With hybrid DFT (HSE06), we obtain for BiF7Sb (space group P1, #1) a volume of the unit cell (18 atoms) of 323.1 Å³.